Calculated properties

Au2PtSc (space group #139) by r2SCAN meta-GGA → E_hull 47 meV/atom, cohesive energy 4.93 eV atom⁻¹, electronic DOS g(EF) 0.41 per eV per atom, bare linear specific-heat coefficient γb 3.84 mJ/(mol K²), crystallographic density Dx 15.42 g/cc, ΔEf with SOC -0.794 eV atom⁻¹
Cu4RhTa (space group #216) by PBEsol+DMFT → electronic specific-heat coefficient γ 3.690 mJ/(mol K²)
Ga4Pt6Sr (space group #187) by r2SCAN meta-GGA → E_hull 7 meV/atom, cohesive energy 5.09 eV atom⁻¹, electronic DOS g(EF) 0.35 per eV per atom, bare linear specific-heat coefficient γb 9.1 mJ/(mol K²), crystallographic density Dx 13.87 g/cc, ΔEf with SOC -0.758 eV atom⁻¹
CuSnGe (space group #216) by GGA-PBEsol → lowest Γ-point phonon frequency excluding acoustic modes (imaginary reported as negative) 120.1 cm-1, average linear CTE at 300 K 16.70 ppm/K, average Grüneisen parameter at 300 K 1.976, CP(T = 300 K) 75.69 J/(mol K), standard entropy at 298.15 K 128.16 J/(mol K)
CuSc8C4 (space group #87) by r2SCAN meta-GGA → E_hull 106 meV/atom, cohesive energy 5.57 eV atom⁻¹, electronic DOS g(EF) 0.49 per eV per atom, bare linear specific-heat coefficient γb 15.1 mJ/(mol K²), crystallographic density Dx 3.58 g/cc
InZnMg5 (space group #123) by r2SCAN meta-GGA → E_hull 67 meV/atom, cohesive energy 1.81 eV atom⁻¹, electronic DOS g(EF) 0.37 per eV per atom, bare linear specific-heat coefficient γb 6.09 mJ/(mol K²), crystallographic density Dx 3.23 g/cc
trirutile-type Al2TeO6 by r²SCAN, quasi-harmonic to first order, at constant pressure, with the electrons' part, if any → r2SCAN-calculated heat capacity Cp at 300 K 149.4 J/(mol K)
Ti2As (space group #139) by PBEsol+DMFT → electronic specific-heat coefficient γ 6.207 mJ/(mol K²)
FeAl6 (space group Cmcm) by r2SCAN meta-GGA → isochoric molar heat capacity at 50 K 18.2 J/(mol K), isochoric molar heat capacity at 100 K 69.3 J/(mol K), isochoric molar heat capacity at 200 K 130.2 J/(mol K), isochoric molar heat capacity at 298 K 151.9 J/(mol K), isochoric molar heat capacity at 600 K 168.7 J/(mol K), isochoric molar heat capacity at 1000 K 172.2 J/(mol K)
Ga2CuSr3 (space group #62) by r2SCAN meta-GGA → E_hull 71 meV/atom, cohesive energy 2.79 eV atom⁻¹, electronic DOS g(EF) 0.74 per eV per atom, bare linear specific-heat coefficient γb 10.44 mJ/(mol K²), crystallographic density Dx 4.23 g/cc
Au2CuPd (space group #123) by r2SCAN meta-GGA → E_hull 13 meV/atom, cohesive energy 3.81 eV atom⁻¹, electronic DOS g(EF) 0.27 per eV per atom, bare linear specific-heat coefficient γb 2.52 mJ/(mol K²), crystallographic density Dx 15.26 g/cc, ΔEf with SOC -0.113 eV atom⁻¹
AlCu5La6 (space group #65) by r2SCAN meta-GGA → E_hull 61 meV/atom, cohesive energy 4.04 eV atom⁻¹, electronic DOS g(EF) 0.74 per eV per atom, bare linear specific-heat coefficient γb 21.0 mJ/(mol K²), crystallographic density Dx 6.60 g/cc